θ-aluminum oxide in C2/m, no. 12, F(i) diffusion, -1 charge state by HSE06 → migration energy barrier along the [0 1 0] direction 0.68 eV
zircon-type ZrSiO4, Fe(i) diffusion, +3 charge state, unpaired electrons: 5 by RPA+ on r2SCAN's orbitals (remark: this method missed its lab check) → diffusion barrier along [0 0 1] 0.39 eV
anatase titanium dioxide, N(i) diffusion, +3 charge state by CCSD(T) embedded in RPA+ (remark: this method missed its lab check) → ΔE_m for three-dimensional migration 1.67 eV
zincblende zinc telluride in F-43m, no. 216, Cr(i) diffusion, neutral, unpaired electrons: 4 by HSE06 (remark: The search reached its limit of time before it had tried every likely hop, so a lower path is likelier than usual; In r2SCAN, at the highest saddle, a mostly filled level lies 0.15 eV above the host's conduction edge, so with that method's gap the defect may not hold this charge there; The lowest form's or the saddle's largest moves, in the smaller cell and then in HSE06, add up to over 0.8 Å, so HSE06's value is less sure) → ΔE_m for 3D migration 0.84 eV
bixbyite indium(III) oxide, migration of the O vacancy, +2 charge state by RPA+ on r2SCAN's orbitals (remark: not checked against measurements) → single-hop diffusion barrier at the shortest hop distance of 2.81 Å 0.88 eV
ErCsS2 in P63/mmc, no. 194, Cs(i) diffusion, ion charge: 1, path: the easiest by HSE06 on a learned potential's paths → migration energy 0.16 eV
zincblende zinc selenide in F-43m, no. 216, N(i) diffusion, neutral, unpaired electrons: 1 by r2SCAN → ΔE_m for 3D migration 1.25 eV
rocksalt magnesium oxide, As(i) diffusion, -1 charge state by HSE06 (remark: this method missed its lab check) → ΔE_m for three-dimensional migration 0.99 eV
zincblende gallium phosphide, Ge(i) diffusion, neutral by HSE06 → ΔE_m for three-dimensional migration 0.96 eV
beta-lead(II) oxide in Pbcm, no. 57, migration of the Pb vacancy, ion charge: 2, path: the easiest by r2SCAN+rVV10 on a learned potential's paths → migration energy 0.46 eV
zincblende indium phosphide, Cl(i) diffusion, +1 charge state by RPA+ on HSE06's orbitals (remark: not checked against measurements) → ΔE_m for three-dimensional migration 1.22 eV
fcc rhodium metal in Fm-3m, no. 225, migration of the Ru(Rh)–V(Rh) pair by r2SCAN → ΔE_m for 3D migration 2.24 eV, energy of the highest saddle point for an impurity jump 2.24 eV, diffusional activation energy 4.05 eV, vacancy formation energy (VFE) 1.81 eV, solute-vacancy binding energy (positive = attractive) 0.00 eV
β-silicon nitride, Zr(i) diffusion, +2 charge state, unpaired electrons: 2 by HSE06 (remark: this method missed its lab check) → diffusion barrier along [0 0 1] 0.78 eV
ZnO in P63mc, Ru migration by the interstitial mechanism, wurtzite, charge +3, unpaired electrons: 1 by r2SCAN (remark: The search reached its limit of time before it had tried every likely hop, so a lower path is likelier than usual) → ΔE_m for 3D migration 1.25 eV
ThRbSe2F in P21/m, no. 11, migration of the F vacancy, ion charge: -1, path: the easiest by r2SCAN+rVV10 on a learned potential's paths → migration energy 0.89 eV
wurtzite gallium nitride in P63mc, no. 186, F(i) diffusion, -1 charge state by r2SCAN → migration energy barrier along the [0 0 1] direction 2.03 eV, activation barrier for 3D migration (upper bound) 2.16 eV